Computed values

[r²SCAN+rVV10] RbLaSe4 (P4/nbm): F_vib including zero-point energy at 50 K = 21 meV per atom, F_vib including zero-point energy at 100 K = 14 meV per atom, F_vib including zero-point energy at 200 K = -14 meV per atom, F_vib including zero-point energy at 298 K = -53 meV per atom, F_vib including zero-point energy at 600 K = -217 meV per atom, F_vib including zero-point energy at 1000 K = -494 meV per atom
[r²SCAN+U+rVV10] VO(SeO3)·H2O (P-1): F_vib including zero-point energy at 50 K = 125 meV per atom, F_vib including zero-point energy at 100 K = 123 meV per atom, F_vib including zero-point energy at 200 K = 115 meV per atom, F_vib including zero-point energy at 298 K = 101 meV per atom, F_vib including zero-point energy at 600 K = 26 meV per atom, F_vib including zero-point energy at 1000 K = -122 meV per atom